Computed values

Task: estimate the r²SCAN shifted to the HSE06 gap result for Cs₃Sr₂PaO₆ (cesium strontium protactinium oxide) (space group C2/m).
Answer: onset of direct absorption at 1 per μm 4.66 eV, calculated onset above band gap 0.40 eV, onset of direct absorption at 10 per μm 5.63 eV, direct absorption at 589 nm 0.00 per μm and efficiency of an ideal solar cell 0.5 μm thick by direct absorption 0.0 %

Task: estimate the r²SCAN+U shifted to the HSE06 gap result for K₂BaFeO₄ (potassium barium iron oxide) (space group I4̄).
Answer: onset of direct absorption at 1 per μm 3.15 eV, calculated onset above band gap 0.06 eV, onset of direct absorption at 10 per μm 3.26 eV, direct absorption at 589 nm 0.00 per μm and efficiency of an ideal solar cell 0.5 μm thick by direct absorption 3.1 %

Q: What does r²SCAN shifted to the HSE06 gap give for Rb3CdZn2F9 (space group P-3m1)?
A: The onset of direct absorption at 1 per μm is 7.52 eV, the calculated onset above band gap is 1.65 eV, the onset of direct absorption at 10 per μm is 7.85 eV, the direct absorption at 589 nm is 0.00 per μm and the efficiency of an ideal solar cell 0.5 μm thick by direct absorption is 0.0 %.

Task: estimate the r²SCAN shifted to the HSE06 gap result for ScVO4 (space group C2/m).
Answer: onset of direct absorption at 1 per μm 3.96 eV, calculated onset above band gap 0.13 eV, onset of direct absorption at 10 per μm 4.04 eV, direct absorption at 589 nm 0.00 per μm and efficiency of an ideal solar cell 0.5 μm thick by direct absorption 0.0 %

Q: What does r²SCAN shifted to the HSE06 gap give for RbKF₃ (rubidium potassium fluoride) (space group Imma)?
A: The onset of direct absorption at 1 per μm is 4.30 eV, the calculated onset above band gap is 1.53 eV, the onset of direct absorption at 10 per μm is 5.16 eV, the direct absorption at 589 nm is 0.00 per μm and the efficiency of an ideal solar cell 0.5 μm thick by direct absorption is 1.3 %.

Task: estimate the r²SCAN+U shifted to the HSE06 gap result for TlCoScF₆ (thallium cobalt scandium fluoride) (space group C2/m).
Answer: onset of direct absorption at 1 per μm 4.99 eV, calculated onset above band gap 1.15 eV, onset of direct absorption at 10 per μm 6.39 eV, direct absorption at 589 nm 0.00 per μm and efficiency of an ideal solar cell 0.5 μm thick by direct absorption 0.0 %

Task: estimate the r²SCAN shifted to the HSE06 gap + spin-orbit coupling result for Rb2Bi2(SeO3)3F2 (space group Cm).
Answer: onset of direct absorption at 1 per μm 3.93 eV, calculated onset above band gap 0.09 eV, onset of direct absorption at 10 per μm 4.29 eV, direct absorption at 589 nm 0.00 per μm and efficiency of an ideal solar cell 0.5 μm thick by direct absorption 0.1 %

Task: estimate the r²SCAN shifted to the HSE06 gap result for Na₄Be₃O₅ (sodium beryllium oxide) (space group C2/c).
Answer: onset of direct absorption at 1 per μm 5.26 eV, calculated onset above band gap 0.26 eV, onset of direct absorption at 10 per μm 6.18 eV, direct absorption at 589 nm 0.00 per μm and efficiency of an ideal solar cell 0.5 μm thick by direct absorption 0.0 %